glassy TiO2-Bi2O3 (molar ratio 83:17) by r2SCAN+rVV10 (remark: a learned potential made the glass; this method failed its lab check; its conductivities tend to be low) => Allen-Feldman thermal conductivity at 600 K 1.07 W m⁻¹ K⁻¹
glassy Nb2O5-doped HfO2 (13 mol% Nb2O5) by r2SCAN+rVV10 (remark: a learned potential made the glass; this method failed its lab check; its conductivities tend to be low) => Allen-Feldman thermal conductivity at 600 K 0.974 W m⁻¹ K⁻¹
glassy Al0.75Hf0.25O1.35N0.18 by r2SCAN+rVV10 (remark: a learned potential made the glass; this method failed its lab check; its conductivities tend to be low) => Allen-Feldman thermal conductivity at 100 K 0.391 W m⁻¹ K⁻¹, Allen-Feldman thermal conductivity at 150 K 0.616 W m⁻¹ K⁻¹, Allen-Feldman thermal conductivity at 200 K 0.798 W m⁻¹ K⁻¹, Allen-Feldman thermal conductivity at 250 K 0.935 W m⁻¹ K⁻¹, Allen-Feldman thermal conductivity at 400 K 1.17 W m⁻¹ K⁻¹, Allen-Feldman thermal conductivity at 500 K 1.25 W m⁻¹ K⁻¹
glassy TiO2-ZrO2-Al2O3 (molar ratio 58.6:36.6:4.7) by r2SCAN+rVV10 (remark: a learned potential made the glass; this method failed its lab check; its conductivities tend to be low) => Allen-Feldman thermal conductivity at 600 K 1.34 W m⁻¹ K⁻¹
glassy ZrO2-HfO2-TiO2 (27 mol% HfO2 and 19 mol% TiO2, balance ZrO2) by r2SCAN+rVV10 (remark: a learned potential made the glass; this method failed its lab check; its conductivities tend to be low) => Allen-Feldman thermal conductivity at 600 K 1.14 W m⁻¹ K⁻¹
glassy Se64Ge19As17 by r2SCAN+rVV10 (remark: a learned potential made the glass; this method failed its lab check; its conductivities tend to be low) => Allen-Feldman thermal conductivity at 600 K 0.139 W m⁻¹ K⁻¹
glassy Al2O3-ZrO2-HfO2 (molar ratio 38.9:36.1:25) by r2SCAN+rVV10 (remark: a learned potential made the glass; this method failed its lab check; its conductivities tend to be low) => Allen-Feldman thermal conductivity at 100 K 0.422 W m⁻¹ K⁻¹, Allen-Feldman thermal conductivity at 150 K 0.639 W m⁻¹ K⁻¹, Allen-Feldman thermal conductivity at 200 K 0.808 W m⁻¹ K⁻¹, Allen-Feldman thermal conductivity at 250 K 0.934 W m⁻¹ K⁻¹, Allen-Feldman thermal conductivity at 400 K 1.15 W m⁻¹ K⁻¹, Allen-Feldman thermal conductivity at 500 K 1.21 W m⁻¹ K⁻¹
glassy Nb2O5-Ta2O5-HfO2 (molar ratio 36.9:27:36.1) by r2SCAN+rVV10 (remark: a learned potential made the glass; this method failed its lab check; its conductivities tend to be low) => Allen-Feldman thermal conductivity at 100 K 0.341 W m⁻¹ K⁻¹, Allen-Feldman thermal conductivity at 150 K 0.458 W m⁻¹ K⁻¹, Allen-Feldman thermal conductivity at 200 K 0.544 W m⁻¹ K⁻¹, Allen-Feldman thermal conductivity at 250 K 0.608 W m⁻¹ K⁻¹, Allen-Feldman thermal conductivity at 400 K 0.719 W m⁻¹ K⁻¹, Allen-Feldman thermal conductivity at 500 K 0.756 W m⁻¹ K⁻¹
amorphous Sb32Se68 by r2SCAN+rVV10 (remark: this method failed its lab check; its conductivities tend to be low) => Allen-Feldman thermal conductivity at 600 K 0.165 W m⁻¹ K⁻¹
glassy B15C80Si5 (2.995 g/cm3) by r2SCAN+rVV10 (remark: a learned potential made the glass; this method failed its lab check; its conductivities tend to be low) => Allen-Feldman thermal conductivity at 600 K 2.79 W m⁻¹ K⁻¹
glassy Ga2O3-SnO2-ZnO-ZrO2 (molar ratio 33.3:30.7:24:12) by r2SCAN+rVV10 (remark: a learned potential made the glass; this method failed its lab check; its conductivities tend to be low) => Allen-Feldman thermal conductivity at 100 K 0.462 W m⁻¹ K⁻¹, Allen-Feldman thermal conductivity at 150 K 0.620 W m⁻¹ K⁻¹, Allen-Feldman thermal conductivity at 200 K 0.728 W m⁻¹ K⁻¹, Allen-Feldman thermal conductivity at 250 K 0.803 W m⁻¹ K⁻¹, Allen-Feldman thermal conductivity at 400 K 0.922 W m⁻¹ K⁻¹, Allen-Feldman thermal conductivity at 500 K 0.959 W m⁻¹ K⁻¹
an amorphous solid of 70.1% TeO2, 24.9% WO3, 5.0% ZrO2 by moles by r2SCAN+rVV10 (remark: a learned potential made the glass; this method failed its lab check; its conductivities tend to be low) => Allen-Feldman thermal conductivity at 600 K 0.623 W m⁻¹ K⁻¹
amorphous Ge44Sb20Se36 by r2SCAN+rVV10 (remark: a learned potential made the glass; this method failed its lab check; its conductivities tend to be low) => Allen-Feldman thermal conductivity at 100 K 0.168 W m⁻¹ K⁻¹, Allen-Feldman thermal conductivity at 150 K 0.179 W m⁻¹ K⁻¹, Allen-Feldman thermal conductivity at 200 K 0.183 W m⁻¹ K⁻¹, Allen-Feldman thermal conductivity at 250 K 0.186 W m⁻¹ K⁻¹, Allen-Feldman thermal conductivity at 400 K 0.188 W m⁻¹ K⁻¹, Allen-Feldman thermal conductivity at 500 K 0.189 W m⁻¹ K⁻¹
glassy C10N11Si79 (2.364 g/cm3) by r2SCAN+rVV10 (remark: a learned potential made the glass; this method failed its lab check; its conductivities tend to be low) => Allen-Feldman thermal conductivity at 100 K 0.407 W m⁻¹ K⁻¹, Allen-Feldman thermal conductivity at 150 K 0.558 W m⁻¹ K⁻¹, Allen-Feldman thermal conductivity at 200 K 0.647 W m⁻¹ K⁻¹, Allen-Feldman thermal conductivity at 250 K 0.700 W m⁻¹ K⁻¹, Allen-Feldman thermal conductivity at 400 K 0.771 W m⁻¹ K⁻¹, Allen-Feldman thermal conductivity at 500 K 0.791 W m⁻¹ K⁻¹
amorphous In20Ge17Te63 by r2SCAN+rVV10 (remark: a learned potential made the glass; this method failed its lab check; its conductivities tend to be low) => Allen-Feldman thermal conductivity at 100 K 0.129 W m⁻¹ K⁻¹, Allen-Feldman thermal conductivity at 150 K 0.134 W m⁻¹ K⁻¹, Allen-Feldman thermal conductivity at 200 K 0.136 W m⁻¹ K⁻¹, Allen-Feldman thermal conductivity at 250 K 0.137 W m⁻¹ K⁻¹, Allen-Feldman thermal conductivity at 400 K 0.138 W m⁻¹ K⁻¹, Allen-Feldman thermal conductivity at 500 K 0.138 W m⁻¹ K⁻¹
glassy Si78N17O5 (2.291 g/cm3) by r2SCAN+rVV10 (remark: a learned potential made the glass; this method failed its lab check; its conductivities tend to be low) => Allen-Feldman thermal conductivity at 100 K 0.417 W m⁻¹ K⁻¹, Allen-Feldman thermal conductivity at 150 K 0.565 W m⁻¹ K⁻¹, Allen-Feldman thermal conductivity at 200 K 0.651 W m⁻¹ K⁻¹, Allen-Feldman thermal conductivity at 250 K 0.703 W m⁻¹ K⁻¹, Allen-Feldman thermal conductivity at 400 K 0.772 W m⁻¹ K⁻¹, Allen-Feldman thermal conductivity at 500 K 0.791 W m⁻¹ K⁻¹
amorphous Ti80Nb20 oxide by r2SCAN+rVV10 (remark: a learned potential made the glass; this method failed its lab check; its conductivities tend to be low) => Allen-Feldman thermal conductivity at 600 K 1.35 W m⁻¹ K⁻¹
glassy In0.77Ga0.17Sn0.06O1.53 by r2SCAN+rVV10 (remark: a learned potential made the glass; this method failed its lab check; its conductivities tend to be low) => Allen-Feldman thermal conductivity at 600 K 0.916 W m⁻¹ K⁻¹
glassy Te47S33P15Ge5 by r2SCAN+rVV10 (remark: a learned potential made the glass; the alloy has partly unmixed; this method failed its lab check; its conductivities tend to be low) => Allen-Feldman thermal conductivity at 600 K 0.137 W m⁻¹ K⁻¹
glassy Se58As31Te11 by r2SCAN+rVV10 (remark: a learned potential made the glass; this method failed its lab check; its conductivities tend to be low) => Allen-Feldman thermal conductivity at 600 K 0.146 W m⁻¹ K⁻¹
glassy Se81Ge11Te8 by r2SCAN+rVV10 (remark: a learned potential made the glass; this method failed its lab check; its conductivities tend to be low) => Allen-Feldman thermal conductivity at 600 K 0.133 W m⁻¹ K⁻¹
amorphous Al76Hf15Si9 oxide by r2SCAN+rVV10 (remark: a learned potential made the glass; this method failed its lab check; its conductivities tend to be low) => Allen-Feldman thermal conductivity at 100 K 0.428 W m⁻¹ K⁻¹, Allen-Feldman thermal conductivity at 150 K 0.679 W m⁻¹ K⁻¹, Allen-Feldman thermal conductivity at 200 K 0.879 W m⁻¹ K⁻¹, Allen-Feldman thermal conductivity at 250 K 1.03 W m⁻¹ K⁻¹, Allen-Feldman thermal conductivity at 400 K 1.29 W m⁻¹ K⁻¹, Allen-Feldman thermal conductivity at 500 K 1.37 W m⁻¹ K⁻¹
glassy B15Si85 (2.456 g/cm3) by r2SCAN+rVV10 (remark: a learned potential made the glass; this method failed its lab check; its conductivities tend to be low) => Allen-Feldman thermal conductivity at 100 K 0.442 W m⁻¹ K⁻¹, Allen-Feldman thermal conductivity at 150 K 0.585 W m⁻¹ K⁻¹, Allen-Feldman thermal conductivity at 200 K 0.668 W m⁻¹ K⁻¹, Allen-Feldman thermal conductivity at 250 K 0.717 W m⁻¹ K⁻¹, Allen-Feldman thermal conductivity at 400 K 0.781 W m⁻¹ K⁻¹, Allen-Feldman thermal conductivity at 500 K 0.798 W m⁻¹ K⁻¹
glassy Te54Ge34Sb12 by r2SCAN+rVV10 (remark: a learned potential made the glass; this method failed its lab check; its conductivities tend to be low) => Allen-Feldman thermal conductivity at 100 K 0.152 W m⁻¹ K⁻¹, Allen-Feldman thermal conductivity at 150 K 0.158 W m⁻¹ K⁻¹, Allen-Feldman thermal conductivity at 200 K 0.161 W m⁻¹ K⁻¹, Allen-Feldman thermal conductivity at 250 K 0.162 W m⁻¹ K⁻¹, Allen-Feldman thermal conductivity at 400 K 0.163 W m⁻¹ K⁻¹, Allen-Feldman thermal conductivity at 500 K 0.163 W m⁻¹ K⁻¹
glassy Al0.54Hf0.46O1.03N0.46 by r2SCAN+rVV10 (remark: a learned potential made the glass; this method failed its lab check; its conductivities tend to be low) => Allen-Feldman thermal conductivity at 600 K 1.02 W m⁻¹ K⁻¹